Calculated properties

crystal & space group & method & result \\
\hline
Cu$_2$Sr$_4$N & I4/mmm & r2SCAN meta-GGA & volume of the conventional unit cell 410.9 Å³; number of atoms in the cell 14 \\
IrMo$_2$Si$_3$ & P4/mmm & r2SCAN meta-GGA & cell volume V 81.09 Å³; number of formula units Z 1 \\
V$_4$CrO$_5$ & C2/m & r2SCAN+U & unit cell volume 213.4 Å³; number of formula units Z 2 \\
PbCdZn6Se8 & P-42m & GGA-PBEsol & unit cell volume (Z = 1) 397.2 Å³ \\
GaAu & Pnma & GGA-PBEsol & unit-cell volume (8 atoms) 138.9 Å³ \\
Ta$_2$ZrSi$_2$ & P4/mbm & BEEF-vdW & volume of the conventional unit cell 166.6 Å³; number of atoms in the cell 10 \\
Zn$_6$Au$_5$Ag & Cmmm & r2SCAN meta-GGA & unit cell volume 374.6 Å³; number of atoms in the cell 24; volume per atom 15.61 Å³ \\
LaCuTe$_2$ & R$\bar{3}$m & r2SCAN meta-GGA & unit-cell volume (hexagonal axes, 12 atoms) 350.9 Å³ \\
Ba2ZrHfO6 & P4/mmm & GGA-PBEsol & unit cell volume 144.4 Å³; number of formula units Z 1 \\
InZrHf$_2$N & P4/mmm & r2SCAN meta-GGA & unit cell volume 89.85 Å³; number of atoms in the cell 5; volume per atom 17.97 Å³ \\
Ag2VCl5Br & I4mm & PET-OMat-S (machine-learned potential) & unit cell volume 597.0 Å³; number of atoms in the cell 18 \\
WTa & Cmmm & GGA-PBE & conventional cell volume (4 atoms) 68.05 Å³ \\
ZrGe3Si2N8 & Pm & PET-MAD-S 1.6 (machine-learned potential) & volume of the conventional unit cell 174.1 Å³; number of formula units Z 1 \\
ordered TiS$_{1.5}$Se$_{0.5}$ & Cm & PBE+D3(BJ) & unit-cell volume (12 atoms) 225.5 Å³ \\
MgPb$_2$BaLiF$_9$ & Cm & HSE06 hybrid DFT & unit cell volume 390.6 Å³; number of atoms in the cell 28; volume per atom 13.95 Å³ \\
AlPd$_{48}$P$_{15}$ & Cm & r2SCAN meta-GGA & unit cell volume (Z = 2) 1878 Å³ \\
TiRuNiAl & P4mm & vdW-DF-cx & unit cell volume (4 atoms) 53.29 Å³ \\
Hg2InAlCl4 & Cm & r2SCAN meta-GGA & volume of the conventional unit cell 506.0 Å³; number of formula units Z 2; volume per atom 31.63 Å³ \\
BiCu$_2$LaO$_2$Te$_2$ & Cmm2 & r2SCAN meta-GGA & cell volume (48 atoms) 962.0 Å³; volume per atom 20.04 Å³ \\
Sc$_4$Ba$_4$As$_3$P & I4mm & MACE-MPA-0 (machine-learned potential) & cell volume 808.5 Å³; number of atoms in the cell 24 \\
Ti$_{16}$Bi$_7$SbO$_{44}$ & P1 & r2SCANh & cell volume (Z = 1) 825.5 Å³ \\
NaAlSiO4 & P213 & r2SCAN+rVV10 & conventional cell volume 391.2 Å³; number of atoms in the cell 28 \\
Zn$_4$CdS$_2$Se$_3$ & R3m & PET-OMat-S (machine-learned potential) & cell volume V (hexagonal axes) 702.1 Å³; number of atoms in the cell 30 \\
PtTi$_3$Se$_8$ & P$\bar{3}$m1 & HSE06+D3(BJ) & unit cell volume 244.5 Å³; number of formula units Z 1; volume per atom 20.37 Å³ \\
InCsSe$_2$ & C2/c & optB88-vdW & volume of the conventional unit cell 591.6 Å³; number of formula units Z 4 \\
zinc-blende AlAs & F-43m & LAK & unit cell volume 188.3 Å³; number of atoms in the cell 8 \\
In$_2$HgS$_4$ & Fd$\bar{3}$m & LAK & cell volume (Z = 8) 1359 Å³; volume per atom 24.27 Å³ \\
Ir$_2$Nb$_2$Ca & I4/mmm & PET-OMAD-S (machine-learned potential) & cell volume (10 atoms) 202.0 Å³ \\
Al$_3$GaIn$_4$As$_8$ & P$\bar{4}$m2 & GGA-PBEsol & cell volume 405.1 Å³; number of formula units Z 1; volume per atom 25.32 Å³ \\
Rh$_3$HfTi$_2$ & P4/mmm & r2SCAN meta-GGA & conventional cell volume (6 atoms) 93.12 Å³ \\
InBN2 & R3m & TPSS & volume of the conventional unit cell (hexagonal axes, 12 atoms) 128.2 Å³ \\
pyrite-type CdSe$_2$ & - & PET-MAD-S 1.6 (machine-learned potential) & cell volume V 297.2 Å³; number of atoms in the cell 12; volume per atom 24.77 Å³ \\